DFT results

Formula & Symmetry & Functional & Result \\
\hline
Ga11S16 & No. 115 & r²SCAN & polarization-dependent reflectance difference (633 nm) 0 points; average interband ε2 from 800 to 2500 nm 0.5; spectrally averaged (700–1350 nm) volume-normalised absorption of a small nanosphere in water 1.51 μm² per μm³; spectrally averaged (400–700 nm) volume-normalised absorption of a small nanosphere in water 1.2 μm² per μm³ \\
Nb4TaSr2O9 & No. 123 & r2SCAN+rVV10 & polarization-dependent reflectance difference (633 nm) 0 points \\
LiPo4Te3 & No. 221 & r²SCAN & polarization-dependent reflectance difference (633 nm) 0 points \\